DFT results

## CdZnSi2As4 (No. 82)
r2SCAN results
elastic constant (C16): 0.1 GPa

## MgPtSi2 (No. 11)
r2SCAN results
elastic constant (C11): 137 GPa
elastic constant (C12): 79.4 GPa
elastic constant (C13): 91.4 GPa
elastic constant (C22): 190 GPa
elastic constant (C23): 88.5 GPa
elastic constant (C33): 278 GPa

## LiMn3(HSeO3)6(SeO3)2 (No. 148)
r2SCAN+U results
elastic constant (C15): 0.6 GPa

## BaSrCu2As2 (No. 164)
r2SCAN results
elastic constant (C11): 133 GPa
elastic constant (C12): 31.6 GPa
elastic constant (C13): 33.2 GPa
elastic constant (C33): 92.6 GPa
elastic constant (C44): 37.4 GPa
elastic constant (C14): 3.9 GPa

## copper indium disulfide (No. 62)
r2SCAN results
elastic constant (C11): 108 GPa
elastic constant (C12): 59.6 GPa
elastic constant (C13): 52.0 GPa
elastic constant (C22): 115 GPa
elastic constant (C23): 51.9 GPa
elastic constant (C33): 150 GPa

## NpAsSe (No. 11)
r2SCAN results
elastic constant (C11): 122 GPa
elastic constant (C12): 51.5 GPa
elastic constant (C13): 31.6 GPa
elastic constant (C22): 139 GPa
elastic constant (C23): 39.0 GPa
elastic constant (C33): 117 GPa

## Ga2AlAsSe3 (Cm)
r2SCAN+rVV10 and r2SCAN results
elastic constant (C44): 34.9 GPa
elastic constant (C55): 24.6 GPa
elastic constant (C66): 18.6 GPa
elastic constant (C15): -1.2 GPa
elastic constant (C25): 4.8 GPa
elastic constant (C35): -12.7 GPa

## C11H10CdN2O5 (No. 2)
r2SCAN+rVV10 results
elastic constant (C45): 7.0 GPa
elastic constant (C46): 2.7 GPa
elastic constant (C56): 3.1 GPa

## Y4AuSeS2 (No. 10)
r2SCAN results
elastic constant (C46): 21.3 GPa

## Y2HfZrAs4 (No. 10)
r2SCAN results
elastic constant (C46): 29.7 GPa

## barium zinc divanadate (No. 14)
r2SCAN results
elastic constant (C44): 19.2 GPa
elastic constant (C55): 18.9 GPa
elastic constant (C66): 18.6 GPa
elastic constant (C15): -0.5 GPa
elastic constant (C25): -4.7 GPa
elastic constant (C35): 6.7 GPa

## PrPdPb (P-62m)
r2SCAN results
elastic constant (C11): 132 GPa
elastic constant (C12): 53.2 GPa
elastic constant (C13): 68.7 GPa
elastic constant (C33): 114 GPa
elastic constant (C44): 42.2 GPa

## Sr2Mg2As3 (No. 12)
r2SCAN+rVV10 results
elastic constant (C46): -1.1 GPa

## Ca2RhSbO6 (P21/c)
r2SCAN results
elastic constant (C11): 259 GPa
elastic constant (C12): 151 GPa
elastic constant (C13): 101 GPa
elastic constant (C22): 291 GPa
elastic constant (C23): 101 GPa
elastic constant (C33): 314 GPa

## Ba2LaAg5S6 (No. 12)
r2SCAN results
elastic constant (C46): 1.4 GPa

## calcium pyroselenite (No. 60)
r2SCAN results
elastic constant (C11): 67.7 GPa
elastic constant (C12): 26.7 GPa
elastic constant (C13): 44.8 GPa
elastic constant (C22): 76.7 GPa
elastic constant (C23): 28.8 GPa
elastic constant (C33): 61.1 GPa

## Ag2PO4 (No. 2)
r2SCAN results
elastic constant (C44): 14.5 GPa
elastic constant (C55): 17.7 GPa
elastic constant (C66): 22.9 GPa
elastic constant (C14): -2.7 GPa
elastic constant (C15): 11.2 GPa
elastic constant (C16): -25.9 GPa

## Mg5AgAu6 (No. 71)
r2SCAN results
elastic constant (C11): 155 GPa
elastic constant (C12): 90.1 GPa
elastic constant (C13): 43.1 GPa
elastic constant (C22): 111 GPa
elastic constant (C23): 92.1 GPa
elastic constant (C33): 152 GPa

## BaGa2TeO6 (No. 15)
r2SCAN results
elastic constant (C44): 28.4 GPa
elastic constant (C55): 41.8 GPa
elastic constant (C66): 52.9 GPa
elastic constant (C15): 14.4 GPa
elastic constant (C25): -3.8 GPa
elastic constant (C35): 12.0 GPa

## Zr3TaSi2 (No. 42)
r2SCAN results
elastic constant (C44): 93.9 GPa
elastic constant (C55): 136 GPa
elastic constant (C66): 131 GPa

## Ba2ZnInN (P21/m)
r2SCAN+rVV10 results
elastic constant (C11): 51.9 GPa
elastic constant (C12): 23.4 GPa
elastic constant (C13): 31.8 GPa
elastic constant (C22): 54.7 GPa
elastic constant (C23): 27.2 GPa
elastic constant (C33): 42.0 GPa

## YMgAu2Ga2 (No. 164)
r2SCAN results
elastic constant (C11): 185 GPa
elastic constant (C12): 92.2 GPa
elastic constant (C13): 61.2 GPa
elastic constant (C33): 101 GPa
elastic constant (C44): 31.6 GPa
elastic constant (C14): 1.0 GPa

## Ti3Zn5 (Cmmm)
r2SCAN results
elastic constant (C11): 138 GPa
elastic constant (C12): 103 GPa
elastic constant (C13): 80.9 GPa
elastic constant (C22): 144 GPa
elastic constant (C23): 88.9 GPa
elastic constant (C33): 153 GPa

## pseudo-hollandite RbCr5Se8
r2SCAN results
elastic constant (C46): 7.8 GPa

## AuAlS2 (No. 72)
r2SCAN+rVV10 results
elastic constant (C44): 12.1 GPa
elastic constant (C55): 22.4 GPa
elastic constant (C66): 15.2 GPa

## BaPdTe (No. 187)
r2SCAN+rVV10 results
elastic constant (C11): 113 GPa
elastic constant (C12): 59.7 GPa
elastic constant (C13): 30.3 GPa
elastic constant (C33): 75.5 GPa
elastic constant (C44): 28.1 GPa

## shandite-type Pd3Pb2Se2
r2SCAN results
elastic constant (C11): 78.4 GPa
elastic constant (C12): 50.8 GPa
elastic constant (C13): 53.6 GPa
elastic constant (C33): 117 GPa
elastic constant (C44): 25.9 GPa
elastic constant (C14): -4.5 GPa

## Sr8In2P (No. 12)
r2SCAN results
elastic constant (C46): 0.4 GPa

## PdPtCu2 (No. 65)
r2SCAN results
elastic constant (C11): 262 GPa
elastic constant (C12): 184 GPa
elastic constant (C13): 147 GPa
elastic constant (C22): 205 GPa
elastic constant (C23): 179 GPa
elastic constant (C33): 277 GPa

## AgCrF6 (P-1)
r2SCAN+U+rVV10 results
elastic constant (C11): 81.2 GPa
elastic constant (C12): 18.7 GPa
elastic constant (C13): 37.0 GPa
elastic constant (C22): 55.5 GPa
elastic constant (C23): 28.9 GPa
elastic constant (C33): 75.4 GPa

## WPd3Pt4 (No. 139)
r2SCAN results
elastic constant (C11): 331 GPa
elastic constant (C12): 190 GPa
elastic constant (C13): 203 GPa
elastic constant (C33): 313 GPa
elastic constant (C44): 102 GPa
elastic constant (C66): 118 GPa

## LaFeCoP2 (I-4m2)
r2SCAN results
elastic constant (C11): 290 GPa
elastic constant (C12): 79.0 GPa
elastic constant (C13): 89.6 GPa
elastic constant (C33): 163 GPa
elastic constant (C44): 75.1 GPa
elastic constant (C66): 121 GPa